[r2SCAN] monoclinic IrAsP (P2_1/c, No. 14): pressure derivative of the band gap = 9.4 meV/GPa, calculated derivative of the band gap with respect to ln V = -1.75 eV, calculated direct band gap deformation potential ∂Eg,dir/∂ln V = -3.74 eV, incompressibility K = 186 GPa
[r²SCAN+U] rhombohedral Zn2FeAl3O8 (R-3m, No. 166): pressure derivative of the band gap = -4.7 meV/GPa, calculated derivative of the band gap with respect to ln V = 0.96 eV, calculated direct band gap deformation potential ∂Eg,dir/∂ln V = 0.96 eV, slope of ln(magnetic moment) vs. ln(volume) = 0.02, incompressibility K = 204 GPa
[r2SCAN] orthorhombic Ca2SnGeN4 (Pmn2_1, No. 31): pressure derivative of the band gap = 32.3 meV/GPa, calculated derivative of the band gap with respect to ln V = -3.61 eV, calculated direct band gap deformation potential ∂Eg,dir/∂ln V = -3.54 eV, incompressibility K = 112 GPa
[r2SCAN] cubic ScRhZn4 (F-43m, No. 216): pressure derivative of the band gap = 12.5 meV/GPa, calculated derivative of the band gap with respect to ln V = -1.66 eV, calculated direct band gap deformation potential ∂Eg,dir/∂ln V = -0.80 eV, incompressibility K = 133 GPa
[r2SCAN] hexagonal BiF3 (P6_3/mmc, No. 194): pressure derivative of the band gap = 34.9 meV/GPa, calculated derivative of the band gap with respect to ln V = -4.58 eV, calculated direct band gap deformation potential ∂Eg,dir/∂ln V = -4.52 eV, incompressibility K = 131 GPa
[r²SCAN+U+rVV10] In2TiF8 (C2/m): pressure derivative of the band gap = -9.0 meV/GPa, calculated derivative of the band gap with respect to ln V = 0.37 eV, calculated direct band gap deformation potential ∂Eg,dir/∂ln V = -0.53 eV, incompressibility K = 41.5 GPa
[r²SCAN+rVV10] C5H5AgO4 (P21): pressure derivative of the band gap = -0.1 meV/GPa, calculated derivative of the band gap with respect to ln V = 0.00 eV, calculated direct band gap deformation potential ∂Eg,dir/∂ln V = 0.99 eV, incompressibility K = 17.1 GPa
[r²SCAN+U] Y4Mo4O11 (Pbam): pressure derivative of the band gap = -6.2 meV/GPa, calculated derivative of the band gap with respect to ln V = 0.85 eV, calculated direct band gap deformation potential ∂Eg,dir/∂ln V = 1.09 eV, slope of ln(magnetic moment) vs. ln(volume) = 1.50, incompressibility K = 136 GPa
[r²SCAN+U] Co2P2O7·2H2O (P21/c): pressure derivative of the band gap = -11.4 meV/GPa, calculated derivative of the band gap with respect to ln V = 0.80 eV, calculated direct band gap deformation potential ∂Eg,dir/∂ln V = 0.81 eV, slope of ln(magnetic moment) vs. ln(volume) = 0.00, incompressibility K = 70.9 GPa
[r2SCAN] triclinic Tm4(Te4O10)(SO4)4 (P-1, No. 2) (remark: 4f levels left out): pressure derivative of the band gap = -108 meV/GPa, calculated derivative of the band gap with respect to ln V = 2.68 eV, calculated direct band gap deformation potential ∂Eg,dir/∂ln V = 2.65 eV, incompressibility K = 24.9 GPa
[r²SCAN+U] monoclinic Sr3NiInO6 (C2/c, No. 15): pressure derivative of the band gap = 0.6 meV/GPa, calculated derivative of the band gap with respect to ln V = -0.07 eV, calculated direct band gap deformation potential ∂Eg,dir/∂ln V = -0.09 eV, slope of ln(magnetic moment) vs. ln(volume) = 0.89, incompressibility K = 118 GPa
[r2SCAN] trigonal MgHgS2 (P3m1, No. 156): pressure derivative of the band gap = 38.0 meV/GPa, calculated derivative of the band gap with respect to ln V = -2.22 eV, calculated direct band gap deformation potential ∂Eg,dir/∂ln V = -2.22 eV, incompressibility K = 58.5 GPa